Computed values

- Ba3Sc2F12 in P4/mbm: r²SCAN elastic constant C11 114 GPa, elastic constant C12 39.1 GPa, elastic constant C13 44.8 GPa, elastic constant C33 122 GPa, elastic constant C44 26.0 GPa, elastic constant C66 24.4 GPa
- Y12Ni6Sn in Im-3: r²SCAN elastic constant C11 102 GPa, elastic constant C12 39.6 GPa, elastic constant C44 26.7 GPa